Calculated properties

At the r²SCAN and r²SCAN+rVV10 level, YInTeS in R3m (remark: signs depend on the cell's orientation) shows a 22 component of the linear electro-optic tensor r of -6.26 pm/V, a 33 component of the linear electro-optic tensor r of 4.05 pm/V, a 13 component of the linear electro-optic tensor r of 0.43 pm/V and a 51 component of the linear electro-optic tensor r of -0.02 pm/V. At the r2SCAN level, Ca₂LaSbO₆ in Pc, #7 (remark: signs depend on the cell's orientation) shows a 23 component of the linear electro-optic tensor r of -1.84 pm/V, a 51 component of the linear electro-optic tensor r of 1.72 pm/V, a 42 component of the linear electro-optic tensor r of -1.65 pm/V, a 13 component of the linear electro-optic tensor r of 1.50 pm/V, a 11 component of the linear electro-optic tensor r of -1.42 pm/V and a 31 component of the linear electro-optic tensor r of 1.36 pm/V. According to r2SCAN, SnGe4O9 in C2 (remark: signs depend on the cell's orientation) has a 61 component of the linear electro-optic tensor r of -13.4 pm/V, a 63 component of the linear electro-optic tensor r of -7.24 pm/V, a 22 component of the linear electro-optic tensor r of -5.82 pm/V, a 41 component of the linear electro-optic tensor r of -4.62 pm/V, a 43 component of the linear electro-optic tensor r of -3.94 pm/V and a 12 component of the linear electro-optic tensor r of -3.00 pm/V. At the r2SCAN level, zinc azide (Zn(N₃)₂) in C2, #5 (remark: signs depend on the cell's orientation) shows a 22 component of the linear electro-optic tensor r of -2.08 pm/V, a 43 component of the linear electro-optic tensor r of -1.14 pm/V, a 52 component of the linear electro-optic tensor r of -0.94 pm/V, a 12 component of the linear electro-optic tensor r of 0.85 pm/V, a 63 component of the linear electro-optic tensor r of -0.65 pm/V and a 41 component of the linear electro-optic tensor r of -0.58 pm/V. At the r2SCAN level, Mg₂Zn₃SeS₄ in I4̄m2, #119 (remark: signs depend on the cell's orientation) shows a 13 component of the linear electro-optic tensor r of 1.16 pm/V and a 51 component of the linear electro-optic tensor r of 0.95 pm/V. At the r2SCAN level, Li2BeSiO4 in C2221 (remark: signs depend on the cell's orientation) shows a 63 component of the linear electro-optic tensor r of -0.14 pm/V, a 52 component of the linear electro-optic tensor r of -0.13 pm/V and a 41 component of the linear electro-optic tensor r of -0.04 pm/V. According to r2SCAN, Zn₃InAlO₆ in R3m, #160 (remark: signs depend on the cell's orientation) has a 33 component of the linear electro-optic tensor r of 0.89 pm/V, a 22 component of the linear electro-optic tensor r of -0.23 pm/V, a 13 component of the linear electro-optic tensor r of 0.10 pm/V and a 51 component of the linear electro-optic tensor r of 0.07 pm/V. At the r²SCAN and r²SCAN+rVV10 level, Mg₂TeSe in P3m1, #156 (remark: signs depend on the cell's orientation) shows a 33 component of the linear electro-optic tensor r of -0.96 pm/V, a 13 component of the linear electro-optic tensor r of -0.29 pm/V, a 22 component of the linear electro-optic tensor r of 0.21 pm/V and a 51 component of the linear electro-optic tensor r of -0.16 pm/V. At the r²SCAN and r²SCAN+rVV10 level, CIPS (copper indium thiophosphate) (remark: signs depend on the cell's orientation) shows a 13 component of the linear electro-optic tensor r of -0.27 pm/V, a 21 component of the linear electro-optic tensor r of -0.18 pm/V, a 11 component of the linear electro-optic tensor r of 0.12 pm/V and a 62 component of the linear electro-optic tensor r of -0.11 pm/V. According to r2SCAN, MgGeAs2 in I-42d (remark: signs depend on the cell's orientation) has a 63 component of the linear electro-optic tensor r of -4.40 pm/V and a 41 component of the linear electro-optic tensor r of -4.11 pm/V. At the r²SCAN and r²SCAN+rVV10 level, W2TeSe3 in P3m1 (remark: signs depend on the cell's orientation) shows a 33 component of the linear electro-optic tensor r of -2.44 pm/V, a 51 component of the linear electro-optic tensor r of -0.23 pm/V, a 22 component of the linear electro-optic tensor r of 0.22 pm/V and a 13 component of the linear electro-optic tensor r of -0.14 pm/V. At the r2SCAN level, Ti₃TeO₈ in P1, #1 (remark: signs depend on the cell's orientation) shows a 22 component of the linear electro-optic tensor r of 4.52 pm/V, a 42 component of the linear electro-optic tensor r of -2.65 pm/V, a 31 component of the linear electro-optic tensor r of -2.30 pm/V, a 11 component of the linear electro-optic tensor r of -2.22 pm/V, a 41 component of the linear electro-optic tensor r of -2.10 pm/V and a 51 component of the linear electro-optic tensor r of 2.10 pm/V.